Calculated properties

We ran vdW-DF3-opt2 on hexagonal Sc₂ZnAl₃ in P6₃/mmc and found that its ΔE_f is -0.47 eV atom⁻¹. We ran TASK on tetragonal Tl₂SeI₄ in I4/mmm and found that its CBM effective mass is 0.64 m₀. When L10 MnPt(001)/cubic InP(110) is calculated with r2SCAN+rVV10 with HSE06 band edges (remark: this method failed a lab check: a barrier's change between two metals on one substrate), the n-type Schottky barrier is 0.24 eV and the p-type Schottky barrier is 1.15 eV. We ran r2SCAN+rVV10 shifted to the HSE06 gap on tetragonal Cs₄GeS₄ in P4₂/nmc and found that its E_onset (direct absorption, α = 1/μm) is 4.04 eV, its calculated absorption onset energy minus bandgap is 0.39 eV, its E_onset (direct absorption, α = 10/μm) is 4.49 eV, its coefficient of direct absorption for 589 nm light is 0.00 per μm and its maximum theoretical PV efficiency for a 0.5-micrometer-thick absorber (direct absorption only) is 0.1 %. When a (001) slab of monoclinic Y₂Tc₂C₃ in C2/m is calculated with r2SCAN, the electron work function is 4.36 eV. When tetragonal Ru₅Pt₄ in I4/mmm is calculated with r2SCAN, the density of states at the Fermi energy is 0.85 per eV per atom. We ran r2SCAN on orthorhombic Ti₃AuAl₂ in Cmmm and found that its second-order elastic constant C11 is 174 GPa, its second-order elastic constant C12 is 115 GPa, its second-order elastic constant C13 is 95.6 GPa, its second-order elastic constant C22 is 172 GPa, its second-order elastic constant C23 is 95.1 GPa and its second-order elastic constant C33 is 195 GPa. We ran r2SCAN+rVV10 on Ba2CaP2 in P21/c (at 600 K) and found that its median mean free path of heat-carrying phonons is 8.4 nm, its median group velocity v_g of the heat carriers is 1.7 km s⁻¹ and its median τ of heat-carrying phonons is 4.7 ps.